Simulation summary

- AgAu₂Pd₅ [Pbam, #55]: r2SCAN meta-GGA mean Bader basin volume (Pd) 15.3 Å³, mean Bader basin volume (Ag) 14.8 Å³, mean Bader basin volume (Au) 17.5 Å³
- Ca2CdN2 [I4/mmm]: r2SCAN meta-GGA mean Bader basin volume (Ca) 12.8 Å³, mean Bader basin volume (Cd) 24.9 Å³, mean Bader basin volume (N) 17.6 Å³
- C₇H₅F₂NO [P2₁/c, #14]: r2SCAN+rVV10 mean Bader basin volume (C) 9.4 Å³, mean Bader basin volume (H) 4.5 Å³, mean Bader basin volume (O) 16.3 Å³, mean Bader basin volume (N) 16.5 Å³, mean Bader basin volume (F) 14.7 Å³
- BaCuFeO₅Y [P4mm, #99]: r2SCAN+U mean Bader basin volume (Ba) 22.2 Å³, mean Bader basin volume (Y) 11.9 Å³, mean Bader basin volume (Cu) 9.9 Å³, mean Bader basin volume (Fe) 8.5 Å³, mean Bader basin volume (O) 12.7 Å³
- Br₆KTl₂Y [R3, #146]: r2SCAN+rVV10 mean Bader basin volume (K) 21.0 Å³, mean Bader basin volume (Tl) 35.4 Å³, mean Bader basin volume (Y) 14.7 Å³, mean Bader basin volume (Br) 42.0 Å³
- CaCuRhF6 [P42nm]: r2SCAN meta-GGA mean Bader basin volume (Ca) 11.8 Å³, mean Bader basin volume (Cu) 11.2 Å³, mean Bader basin volume (Rh) 12.9 Å³, mean Bader basin volume (F) 14.1 Å³
- MnTe₃Zn₂ [Cc, #9]: r2SCAN+rVV10 mean Bader basin volume (Zn) 16.9 Å³, mean Bader basin volume (Mn) 17.1 Å³, mean Bader basin volume (Te) 41.1 Å³
- Al₈Au₄SiSr [P4mm, #99]: r2SCAN meta-GGA mean Bader basin volume (Sr) 18.1 Å³, mean Bader basin volume (Au) 37.4 Å³, mean Bader basin volume (Al) 8.3 Å³, mean Bader basin volume (Si) 29.8 Å³
- B₂Mg₂MnRh₅ [P4/mbm, #127]: r2SCAN meta-GGA mean Bader basin volume (Mg) 5.3 Å³, mean Bader basin volume (Mn) 10.8 Å³, mean Bader basin volume (Rh) 18.5 Å³, mean Bader basin volume (B) 7.2 Å³
- H₄Rb₆Se [Cmcm, #63]: r2SCAN+rVV10 mean Bader basin volume (Rb) 32.0 Å³, mean Bader basin volume (H) 21.3 Å³, mean Bader basin volume (Se) 50.2 Å³
- AuGaIrLa₂ [P2₁/m, #11]: r2SCAN meta-GGA mean Bader basin volume (La) 22.9 Å³, mean Bader basin volume (Ir) 26.1 Å³, mean Bader basin volume (Au) 31.2 Å³, mean Bader basin volume (Ga) 18.1 Å³
- Ni₂PrSn₂ [I4/mmm, #139]: r2SCAN meta-GGA mean Bader basin volume (Pr) 22.0 Å³, mean Bader basin volume (Ni) 16.2 Å³, mean Bader basin volume (Sn) 23.8 Å³